Simulation summary

When a hydrogen substitutional on oxygen (H<sub>O</sub>) in ordered Hf<sub>0.5</sub>Zr<sub>0.5</sub>O<sub>2</sub> in P2<sub>1</sub> (Wyckoff site 2a, x = 0.43, y = 0.14, z = 0.37) is calculated with r²SCAN with HSE06 band edges (remark: further charges may be stable), the no-phonon line energy for hole trapping by the defect in charge state 0 is 4.83 eV, the reorganization energy for hole capture by the q = 0 defect is 0.93 eV, the average phonon energy for hole capture in charge state 0 is 66 meV, the Huang–Rhys factor S (lower bound, hole capture, q = 0) is 14.1, the classical activation energy for non-radiative capture of a hole by the defect with charge 0 is 4.05 eV and the emission maximum assuming radiative hole capture by a center of charge 0 is 3.89 eV. When Li on Zn's site in ZnCN2 in I-42d is calculated with DD-RSH-CAM (remark: further charges may be stable), the zero-phonon line (ZPL) for electron capture at q = 0 is 4.79 eV, the reorganization energy for electron capture by the q = 0 defect is 1.02 eV, the ⟨ħω⟩ (e⁻ capture, initial q = 0) is 44 meV, the Huang–Rhys factor (lower bound) for electron capture in the 0 charge state is 23.3, the classical energy barrier to non-radiative electron capture by the defect in charge state 0 is 3.51 eV and the peak emission energy E<sub>em</sub> for electron capture at charge 0 (if radiative) is 3.78 eV. We ran r²SCAN with HSE06 band edges on a silicon substitutional on vanadium (Si<sub>V</sub>) in brannerite-type zinc metavanadate in C2/m (remark: further charges may be stable) and found that its zero-phonon line (ZPL) for electron capture at q = 0 is 2.54 eV, its reorganization energy for electron capture by the q = 0 defect is 0.97 eV, its ⟨ħω⟩ (e⁻ capture, initial q = 0) is 64 meV, its Huang–Rhys factor (lower bound) for electron capture in the 0 charge state is 15.3, its classical energy barrier to non-radiative electron capture by the defect in charge state 0 is 0.63 eV and its peak emission energy E<sub>em</sub> for electron capture at charge 0 (if radiative) is 1.57 eV. We ran r²SCAN+rVV10 with HSE06 band edges on a carbon vacancy (V<sub>C</sub>) in C<sub>3</sub>H<sub>4</sub>BN<sub>2</sub>Cl<sub>3</sub> in P-1 (Wyck. 2i, x/a = 0.3, y/b = 0.74, z/c = 0.8) and found that its no-phonon line energy for hole trapping by the defect in charge state -1 is 3.51 eV, its reorganization energy for hole capture by the q = -1 defect is 0.69 eV, its emission maximum assuming radiative hole capture by a center of charge -1 is 2.81 eV and its emission linewidth at 300 K for hole capture by the -1 charge state is 0.73 eV. When nitrogen on the oxygen site (N<sub>O</sub>) in Al<sub>11</sub>NO<sub>15</sub> in P1 (Wyckoff site 1a, x = 0.78, y = 0.74, z = 0.99) is calculated with r²SCAN with HSE06 band edges, the zero-phonon line (ZPL) for electron capture at q = 0 is 4.44 eV, the reorganization energy for electron capture by the q = 0 defect is 1.27 eV, the ⟨ħω⟩ (e⁻ capture, initial q = 0) is 82 meV, the Huang–Rhys factor (lower bound) for electron capture in the 0 charge state is 15.5, the classical energy barrier to non-radiative electron capture by the defect in charge state 0 is 1.97 eV and the peak emission energy E<sub>em</sub> for electron capture at charge 0 (if radiative) is 3.17 eV. We ran r²SCAN with HSE06 band edges on a nitrogen substitutional on oxygen (N<sub>O</sub>) in calcite-type indium borate and found that its no-phonon line energy for hole trapping by the defect in charge state -1 is 2.85 eV, its reorganization energy for hole capture by the q = -1 defect is 1.01 eV, its average phonon energy for hole capture in charge state -1 is 89 meV, its Huang–Rhys factor S (lower bound, hole capture, q = -1) is 11.4 and its emission maximum assuming radiative hole capture by a center of charge -1 is 1.84 eV. When the bismuth self-interstitial (Bi<sub>i</sub>) in BiO<sub>8</sub>P<sub>2</sub>Y in I-4m2 is calculated with r²SCAN with HSE06 band edges (remark: further charges may be stable), the no-phonon line energy for hole trapping by the defect in charge state +1 is 3.19 eV, the reorganization energy for hole capture by the q = +1 defect is 1.01 eV, the average phonon energy for hole capture in charge state +1 is 55 meV, the Huang–Rhys factor S (lower bound, hole capture, q = +1) is 18.1 and the emission maximum assuming radiative hole capture by a center of charge +1 is 2.18 eV. We ran r²SCAN with HSE06 band edges on a nitrogen substitutional on oxygen (N<sub>O</sub>) in double perovskite barium indium tantalate and found that its zero-phonon line (ZPL) for electron capture at q = 0 is 3.93 eV, its reorganization energy for electron capture by the q = 0 defect is 1.19 eV, its ⟨ħω⟩ (e⁻ capture, initial q = 0) is 49 meV, its Huang–Rhys factor (lower bound) for electron capture in the 0 charge state is 24.1, its classical energy barrier to non-radiative electron capture by the defect in charge state 0 is 1.57 eV and its peak emission energy E<sub>em</sub> for electron capture at charge 0 (if radiative) is 2.74 eV. We ran r²SCAN with HSE06 band edges on a zinc substitutional on scandium (Zn<sub>Sc</sub>) in scandium fluoride in Pm-3m and found that its zero-phonon line (ZPL) for electron capture at q = 0 is 5.63 eV, its reorganization energy for electron capture by the q = 0 defect is 1.68 eV, its ⟨ħω⟩ (e⁻ capture, initial q = 0) is 74 meV, its Huang–Rhys factor (lower bound) for electron capture in the 0 charge state is 22.7, its classical energy barrier to non-radiative electron capture by the defect in charge state 0 is 2.32 eV and its peak emission energy E<sub>em</sub> for electron capture at charge 0 (if radiative) is 3.95 eV. We ran r²SCAN with HSE06 band edges on a cerium substitutional on indium (Ce<sub>In</sub>) in ordered In<sub>0.5</sub>Al<sub>0.5</sub>P in P-4m2 and found that its zero-phonon line (ZPL) for electron capture at q = +1 is 1.88 eV, its reorganization energy for electron capture by the q = +1 defect is 0.14 eV, its ⟨ħω⟩ (e⁻ capture, initial q = +1) is 39 meV, its Huang–Rhys factor (lower bound) for electron capture in the +1 charge state is 3.6, its classical energy barrier to non-radiative electron capture by the defect in charge state +1 is 5.21 eV and its peak emission energy E<sub>em</sub> for electron capture at charge +1 (if radiative) is 1.73 eV. We ran r²SCAN with HSE06 band edges on a phosphorus vacancy (V<sub>P</sub>) in luzonite-type In<sub>0.25</sub>Ga<sub>0.75</sub>P and found that its zero-phonon line (ZPL) for electron capture at q = +1 is 1.04 eV, its reorganization energy for electron capture by the q = +1 defect is 0.43 eV, its ⟨ħω⟩ (e⁻ capture, initial q = +1) is 15 meV, its Huang–Rhys factor (lower bound) for electron capture in the +1 charge state is 28.2, its classical energy barrier to non-radiative electron capture by the defect in charge state +1 is 0.21 eV and its peak emission energy E<sub>em</sub> for electron capture at charge +1 (if radiative) is 0.61 eV. We ran DFT-HSE06 on tantalum at an interstitial site (Ta<sub>i</sub>) in cubic cadmium sulfide in F-43m (remark: further charges may be stable) and found that its no-phonon line energy for hole trapping by the defect in charge state +3 is 1.07 eV, its reorganization energy for hole capture by the q = +3 defect is 0.70 eV, its average phonon energy for hole capture in charge state +3 is 32 meV, its Huang–Rhys factor S (lower bound, hole capture, q = +3) is 22.1 and its classical activation energy for non-radiative capture of a hole by the defect with charge +3 is 0.05 eV. We ran r²SCAN with HSE06 band edges on a lithium substitutional on zinc (Li<sub>Zn</sub>) in Ag<sub>2</sub>F<sub>8</sub>Zn<sub>3</sub> in C2/m (Wyckoff site 2a, x = 0, y = 0, z = 0) (remark: further charges may be stable; Its formation energy is below zero at every Fermi level, so either the crystal takes up this defect in bulk, or a competing phase that would limit it isn't listed) and found that its zero-phonon line (ZPL) for electron capture at q = 0 is 1.50 eV, its reorganization energy for electron capture by the q = 0 defect is 1.26 eV, its ⟨ħω⟩ (e⁻ capture, initial q = 0) is 44 meV, its Huang–Rhys factor (lower bound) for electron capture in the 0 charge state is 28.4 and its classical energy barrier to non-radiative electron capture by the defect in charge state 0 is 0.01 eV. We ran r²SCAN+rVV10 with HSE06 band edges on a silicon substitutional on aluminum (Si<sub>Al</sub>) in copper aluminum ditelluride in I-42d and found that its no-phonon line energy for hole trapping by the defect in charge state 0 is 1.23 eV, its reorganization energy for hole capture by the q = 0 defect is 0.20 eV, its average phonon energy for hole capture in charge state 0 is 21 meV, its Huang–Rhys factor S (lower bound, hole capture, q = 0) is 9.5, its classical activation energy for non-radiative capture of a hole by the defect with charge 0 is 1.36 eV and its emission maximum assuming radiative hole capture by a center of charge 0 is 1.03 eV. When a scandium vacancy (V<sub>Sc</sub>) in GeO<sub>6</sub>SbSc in P4<sub>2</sub>nm is calculated with r²SCAN with HSE06 band edges, the zero-phonon line (ZPL) for electron capture at q = -2 is 2.07 eV, the reorganization energy for electron capture by the q = -2 defect is 1.17 eV, the ⟨ħω⟩ (e⁻ capture, initial q = -2) is 58 meV, the Huang–Rhys factor (lower bound) for electron capture in the -2 charge state is 20.1, the classical energy barrier to non-radiative electron capture by the defect in charge state -2 is 0.17 eV and the peak emission energy E<sub>em</sub> for electron capture at charge -2 (if radiative) is 0.90 eV. When a phosphorus substitutional on silicon (P<sub>Si</sub>) in CdCu<sub>2</sub>Se<sub>4</sub>Si in Pmn2<sub>1</sub> is calculated with r²SCAN with HSE06 band edges, the no-phonon line energy for hole trapping by the defect in charge state 0 is 1.04 eV, the reorganization energy for hole capture by the q = 0 defect is 0.22 eV, the average phonon energy for hole capture in charge state 0 is 18 meV, the Huang–Rhys factor S (lower bound, hole capture, q = 0) is 12.1, the classical activation energy for non-radiative capture of a hole by the defect with charge 0 is 0.74 eV and the emission maximum assuming radiative hole capture by a center of charge 0 is 0.81 eV. When a titanium vacancy (V<sub>Ti</sub>) in B<sub>2</sub>O<sub>6</sub>TiZn in P2<sub>1</sub>/c is calculated with r²SCAN with HSE06 band edges, the zero-phonon line (ZPL) for electron capture at q = -3 is 2.12 eV, the reorganization energy for electron capture by the q = -3 defect is 1.16 eV, the ⟨ħω⟩ (e⁻ capture, initial q = -3) is 99 meV, the classical energy barrier to non-radiative electron capture by the defect in charge state -3 is 0.20 eV, the peak emission energy E<sub>em</sub> for electron capture at charge -3 (if radiative) is 0.96 eV and the PL band width W(300 K) for electron capture by the -3 state is 0.82 eV. We ran r²SCAN with HSE06 band edges on Cd vacancy in CdSiAsP in Cc and found that its zero-phonon line (ZPL) for electron capture at q = +2 is 1.37 eV, its reorganization energy for electron capture by the q = +2 defect is 0.45 eV, its peak emission energy E<sub>em</sub> for electron capture at charge +2 (if radiative) is 0.92 eV and its PL band width W(300 K) for electron capture by the +2 state is 0.37 eV. We ran r²SCAN with HSE06 band edges on the scandium self-interstitial (Sc<sub>i</sub>) in S<sub>4</sub>Sc<sub>2</sub>Zn in Fd-3m (remark: further charges may be stable) and found that its no-phonon line energy for hole trapping by the defect in charge state +2 is 1.13 eV, its reorganization energy for hole capture by the q = +2 defect is 0.30 eV, its emission maximum assuming radiative hole capture by a center of charge +2 is 0.83 eV and its emission linewidth at 300 K for hole capture by the +2 charge state is 0.29 eV. We ran r²SCAN with HSE06 band edges on the nitrogen self-interstitial (N<sub>i</sub>) in magnesium tin nitride in Pna2<sub>1</sub> (remark: further charges may be stable) and found that its no-phonon line energy for hole trapping by the defect in charge state 0 is 1.64 eV, its reorganization energy for hole capture by the q = 0 defect is 0.84 eV, its emission maximum assuming radiative hole capture by a center of charge 0 is 0.80 eV and its emission linewidth at 300 K for hole capture by the 0 charge state is 0.66 eV. We ran r²SCAN with HSE06 band edges on O vacancy in Bi4V2O11 in Cm (site 2a at 0.92 0 0.75) (remark: further charges may be stable; The perfect crystal gains by a distortion that a defect or a carrier set off in another calculation, so it is probably unstable at 0 K, and these numbers are for the undistorted form) and found that its no-phonon line energy for hole trapping by the defect in charge state +1 is 2.14 eV, its reorganization energy for hole capture by the q = +1 defect is 0.71 eV, its average phonon energy for hole capture in charge state +1 is 82 meV, its classical activation energy for non-radiative capture of a hole by the defect with charge +1 is 0.73 eV, its emission maximum assuming radiative hole capture by a center of charge +1 is 1.43 eV and its emission linewidth at 300 K for hole capture by the +1 charge state is 0.59 eV. We ran r²SCAN with HSE06 band edges on an oxygen substitutional on fluorine (O<sub>F</sub>) in gallium fluoride in R-3c and found that its no-phonon line energy for hole trapping by the defect in charge state -1 is 4.74 eV, its reorganization energy for hole capture by the q = -1 defect is 1.70 eV, its average phonon energy for hole capture in charge state -1 is 55 meV, its Huang–Rhys factor S (lower bound, hole capture, q = -1) is 30.9, its classical activation energy for non-radiative capture of a hole by the defect with charge -1 is 1.37 eV and its emission maximum assuming radiative hole capture by a center of charge -1 is 3.05 eV. When a thulium vacancy (V<sub>Tm</sub>) in InNa<sub>3</sub>Se<sub>6</sub>Tm<sub>2</sub> in C2/m is calculated with r²SCAN+rVV10 with HSE06 band edges (remark: further charges may be stable), the zero-phonon line (ZPL) for electron capture at q = -2 is 0.99 eV, the reorganization energy for electron capture by the q = -2 defect is 0.40 eV, the ⟨ħω⟩ (e⁻ capture, initial q = -2) is 18 meV, the Huang–Rhys factor (lower bound) for electron capture in the -2 charge state is 21.4, the classical energy barrier to non-radiative electron capture by the defect in charge state -2 is 0.22 eV and the peak emission energy E<sub>em</sub> for electron capture at charge -2 (if radiative) is 0.59 eV. We ran DD-RSH-CAM on a silver substitutional on zinc (Ag<sub>Zn</sub>) in wurtzite zinc oxide in P6<sub>3</sub>mc and found that its zero-phonon line (ZPL) for electron capture at q = 0 is 1.88 eV, its reorganization energy for electron capture by the q = 0 defect is 0.87 eV, its ⟨ħω⟩ (e⁻ capture, initial q = 0) is 63 meV, its Huang–Rhys factor (lower bound) for electron capture in the 0 charge state is 13.8, its classical energy barrier to non-radiative electron capture by the defect in charge state 0 is 0.29 eV and its peak emission energy E<sub>em</sub> for electron capture at charge 0 (if radiative) is 1.01 eV. We ran r²SCAN+rVV10 with HSE06 band edges on interstitial S in Ca2Sb2S5 in P21/c (remark: further charges may be stable) and found that its zero-phonon line (ZPL) for electron capture at q = +2 is 1.59 eV, its reorganization energy for electron capture by the q = +2 defect is 1.05 eV, its ⟨ħω⟩ (e⁻ capture, initial q = +2) is 14 meV, its Huang–Rhys factor (lower bound) for electron capture in the +2 charge state is 73.9 and its classical energy barrier to non-radiative electron capture by the defect in charge state +2 is 0.07 eV. We ran r²SCAN with HSE06 band edges on Sb on Ge's site in Zr3GeO8 in I-42m and found that its no-phonon line energy for hole trapping by the defect in charge state -1 is 3.80 eV, its reorganization energy for hole capture by the q = -1 defect is 1.06 eV, its average phonon energy for hole capture in charge state -1 is 68 meV, its Huang–Rhys factor S (lower bound, hole capture, q = -1) is 15.5, its classical activation energy for non-radiative capture of a hole by the defect with charge -1 is 1.78 eV and its emission maximum assuming radiative hole capture by a center of charge -1 is 2.74 eV. When Ru on C's site in Si2(CN2)N2 in Aea2 is calculated with DFT-HSE06, the zero-phonon line (ZPL) for electron capture at q = 0 is 3.25 eV. We ran r²SCAN with HSE06 band edges on a promethium substitutional on barium (Pm<sub>Ba</sub>) in scheelite-type barium molybdate (remark: further charges may be stable) and found that its no-phonon line energy for hole trapping by the defect in charge state 0 is 4.28 eV, its reorganization energy for hole capture by the q = 0 defect is 1.03 eV, its average phonon energy for hole capture in charge state 0 is 78 meV, its Huang–Rhys factor S (lower bound, hole capture, q = 0) is 13.1, its classical activation energy for non-radiative capture of a hole by the defect with charge 0 is 2.58 eV and its emission maximum assuming radiative hole capture by a center of charge 0 is 3.26 eV. When a nickel substitutional on zinc (Ni<sub>Zn</sub>) in GaNO<sub>2</sub>Zn<sub>2</sub> in Cmc2<sub>1</sub> is calculated with r²SCAN with HSE06 band edges (remark: further charges may be stable), the zero-phonon line (ZPL) for electron capture at q = +1 is 1.46 eV, the reorganization energy for electron capture by the q = +1 defect is 0.54 eV, the ⟨ħω⟩ (e⁻ capture, initial q = +1) is 67 meV, the Huang–Rhys factor (lower bound) for electron capture in the +1 charge state is 8.1, the classical energy barrier to non-radiative electron capture by the defect in charge state +1 is 0.38 eV and the peak emission energy E<sub>em</sub> for electron capture at charge +1 (if radiative) is 0.91 eV. We ran r²SCAN with HSE06 band edges on a sulfur vacancy (V<sub>S</sub>) in La<sub>5</sub>NO<sub>2</sub>S<sub>4</sub> in C2/m (Wyck. 4i, x/a = 0.34, y/b = 0, z/c = 0.76) (remark: further charges may be stable) and found that its no-phonon line energy for hole trapping by the defect in charge state +1 is 1.38 eV, its reorganization energy for hole capture by the q = +1 defect is 0.57 eV, its average phonon energy for hole capture in charge state +1 is 34 meV, its Huang–Rhys factor S (lower bound, hole capture, q = +1) is 16.7, its classical activation energy for non-radiative capture of a hole by the defect with charge +1 is 0.29 eV and its emission maximum assuming radiative hole capture by a center of charge +1 is 0.81 eV. When fluorine on the oxygen site (F<sub>O</sub>) in strontium vanadate fluorapatite (Sr<sub>5</sub>V<sub>3</sub>O<sub>12</sub>F) (Wyck. 12i, x/a = 0.09, y/b = 0.34, z/c = 0.57) is calculated with r²SCAN with HSE06 band edges (remark: further charges may be stable), the no-phonon line energy for hole trapping by the defect in charge state 0 is 3.75 eV, the reorganization energy for hole capture by the q = 0 defect is 1.31 eV, the average phonon energy for hole capture in charge state 0 is 70 meV, the Huang–Rhys factor S (lower bound, hole capture, q = 0) is 18.8, the classical activation energy for non-radiative capture of a hole by the defect with charge 0 is 1.13 eV and the emission maximum assuming radiative hole capture by a center of charge 0 is 2.44 eV. When an iron substitutional on barium (Fe<sub>Ba</sub>) in AsBBa<sub>3</sub>O<sub>3</sub> in P6<sub>3</sub>/mmc (site 2b, x/a = 0, y/b = 0, z/c = 0.25) is calculated with r²SCAN with HSE06 band edges, the no-phonon line energy for hole trapping by the defect in charge state -1 is 1.69 eV, the reorganization energy for hole capture by the q = -1 defect is 0.87 eV, the average phonon energy for hole capture in charge state -1 is 37 meV, the Huang–Rhys factor S (lower bound, hole capture, q = -1) is 23.5, the classical activation energy for non-radiative capture of a hole by the defect with charge -1 is 0.19 eV and the emission maximum assuming radiative hole capture by a center of charge -1 is 0.82 eV.